- Sn5SbTe4 (space group I4/mmm): r2SCAN meta-GGA weighted surface energy of the Wulff shape 0.22 J m⁻², Wulff area fraction of the main facet family 39 %, flatness of the crystal's equilibrium form 1.22, elongation of the Wulff shape 1, equilibrium morphology sphericity 0.91, E_form (5 nm NP) -0.132 eV atom⁻¹
- La₄Y₂₆HgN₃₀ (space group #123): r2SCAN meta-GGA weighted surface energy of the Wulff shape 0.27 J m⁻², Wulff area fraction of the main facet family 80 %, flatness of the crystal's equilibrium form 8.02, elongation of the Wulff shape 1, equilibrium morphology sphericity 0.48, E_form (5 nm NP) -1.768 eV atom⁻¹
- Ti₄SiC₂ (space group #194): r2SCAN meta-GGA weighted surface energy of the Wulff shape 2.179 J m⁻², Wulff area fraction of the main facet family 49 %, flatness of the crystal's equilibrium form 1, elongation of the Wulff shape 1.02, equilibrium morphology sphericity 0.91, E_form (5 nm NP) -0.562 eV atom⁻¹
- KCa₂Ni₂Os₄P₆ (space group #139): r2SCAN meta-GGA weighted surface energy of the Wulff shape 0.78 J m⁻², Wulff area fraction of the main facet family 60 %, flatness of the crystal's equilibrium form 3.51, elongation of the Wulff shape 1, equilibrium morphology sphericity 0.73, E_form (5 nm NP) -0.575 eV atom⁻¹